Task: estimate the LDA result for Zn4Se3Te in R3m.
Answer: volume of the conventional unit cell (hexagonal axes) 556.0 Å³ and number of atoms in the cell 24

Task: estimate the r2SCAN+rVV10 result for FeTa2S6 in C2/m.
Answer: volume of the conventional unit cell 364.1 Å³ and number of atoms in the cell 18

Task: estimate the PBEsol result for Ag2 Au1 Ga4 in C2/m, #12.
Answer: volume of the conventional unit cell (Z = 2) 247.8 Å³

Q: What does r2SCAN+rVV10 give for Au1 F2 Sb1 in C2, #5?
A: The volume of the conventional unit cell is 840.0 Å³ and the number of formula units Z is 12.